DFT (PBEsol) run on chalcopyrite zinc silicon nitride, (110) plane strained biaxially by -2% finished: volume = 10 Å³ per atom
r2SCAN+rVV10 run on triclinic Rb2SbBrCl6 (P-1) finished: volume = 34 Å³ per atom